Computed values

## orthorhombic potassium ferrite [P2_12_12_1, No. 19]
derived from the RPA on the spins' coupling (on r2SCAN+U's orbitals) results
energy gain of the best antiparallel spin arrangement over parallel alignment in the random phase approximation: 311 meV per magnetic atom

## ilmenite-type manganese metagermanate [R-3, No. 148]
derived from the RPA on the spins' coupling (on r2SCAN+U's orbitals) results
energy gain of the best antiparallel spin arrangement over parallel alignment in the random phase approximation: 38 meV per magnetic atom